{"compound": "YGaF6", "space_group": "Fm-3m", "system": "(110) surface, ending in 2 F over YGaF2, from the bulk band edges", "method": "HSE", "surface ionization energy [eV]": 13.16}
{"compound": "(101)-oriented CuZn2GaTe4 surface", "space_group": "I-42m", "system": "terminated by a half layer of Cu over Te, from the bulk band edges", "method": "HSE", "surface ionization energy [eV]": 5.29}
{"compound": "(110)-oriented ordered Sr0.8Ca0.2O surface", "space_group": "I4/m", "system": "terminated by SrO over CaO, from the bulk band edges", "method": "HSE", "surface ionization energy [eV]": 4.53}
{"compound": "(001)-oriented Ba3In2O5F2 surface", "space_group": "I4/mmm", "method": "r²SCAN", "surface ionization energy [eV]": 3.45}